DFT results

- zirconium aluminum nitride Zr4AlN2 (P6_3/mmc, #194): r2SCAN crystal binding energy relative to isolated atoms 6.39 eV atom⁻¹, D(E_F) 0.575 per eV per atom
- intermetallic Sr6InAl (I4/mmm, #139): r2SCAN crystal binding energy relative to isolated atoms 2.26 eV atom⁻¹, calculated density 3.15 g/cm³
- intermetallic Ba4Mg (Cmme, #67): r2SCAN crystal binding energy relative to isolated atoms 1.92 eV atom⁻¹, calculated density 3.35 g/cm³
- cerium silver bromide CeAgBr4 (P2/m, #10): r²SCAN+rVV10 crystal binding energy relative to isolated atoms 3.74 eV atom⁻¹, calculated density 5.00 g/cm³
- Sr6AgZn (I4/mmm): r2SCAN crystal binding energy relative to isolated atoms 1.98 eV atom⁻¹, calculated density 3.45 g/cm³
- intermetallic Sr3Au (P4/mmm, #123): r2SCAN crystal binding energy relative to isolated atoms 2.59 eV atom⁻¹, calculated density 4.73 g/cm³, formation energy E_f calculated with spin–orbit coupling (SOC) -0.393 eV atom⁻¹
- Li2YNpTe4 (P2/m): r²SCAN+rVV10 crystal binding energy relative to isolated atoms 4.22 eV atom⁻¹, calculated density 6.05 g/cm³
- calcium nitride fluoride (R-3m, #166): AFQMC crystal binding energy relative to isolated atoms 4.500 eV atom⁻¹